In$_2$CrTe$_3$S (Pmmn) by DFT (r2SCAN) → unit cell volume 464.4 Å³, number of formula units Z 2
Ca2GaGe (Amm2) by DFT (r2SCAN) → unit cell volume (8 atoms) 202.8 Å³
Li$_3$AsSSe$_3$ (Cm) by hybrid DFT (HSE06) → unit cell volume (Z = 2) 367.2 Å³
Sc(OH)2Br (P-3m1) by r²SCAN+rVV10 → unit cell volume (18 atoms) 261.0 Å³
Cd$_6$Te$_4$SSe (Cm) by DFT (r2SCAN) → unit cell volume (24 atoms) 775.2 Å³
Sr$_2$Cu$_2$CoO$_2$S$_2$ (I4/mmm) by DFT (r2SCAN) → unit cell volume 282.4 Å³, number of atoms in the cell 18
ScCuS$_2$ (P3m1) by DFT (PBEsol) → unit cell volume 70.24 Å³, number of atoms in the cell 4, volume per atom 17.56 Å³
C$_{17}$H$_{16}$O$_5$ (P$\bar{1}$) by r²SCAN+rVV10 → unit cell volume 681.7 Å³, number of atoms in the cell 76
TiO$_3$ (P6$_3$/mmc) by LDA+U → unit cell volume 111.7 Å³, number of atoms in the cell 8
Ba2V2Se5 (Pbam) by DFT (r2SCAN) → unit cell volume (Z = 8) 2035 Å³
AlBNAs (P3m1) by DFT-LDA → unit cell volume (Z = 1) 53.82 Å³
GeZr2SnO8 (Amm2) by DFT (PBEsol) → unit cell volume (24 atoms) 264.5 Å³
NiAs-type manganese selenide (P6$_3$/mmc) by PET-OMat-S (machine-learned potential) → unit cell volume 76.50 Å³, number of atoms in the cell 4
Al$_2$S$_3$ (aluminum sulfide) (Cc) by DFT-LDA → unit cell volume 408.9 Å³, number of atoms in the cell 20
GaFe (Pm$\bar{3}$m) by DFT (r2SCAN) (remark: doubtful: it relaxed to a cell whose proportions differ from the given one's by over 8%) → unit cell volume (2 atoms) 25.71 Å³
Au$_2$Ag$_2$Ga (C2/c) by DFT (r2SCAN) → unit cell volume 343.3 Å³, number of formula units Z 4, volume per atom 17.16 Å³